First-principles data

C16H14O7 (P-1); r2SCAN+rVV10; hole mass (at 8° from [1−10]): 5.3 m_e; hole mass (at 26° from a): 22 m_e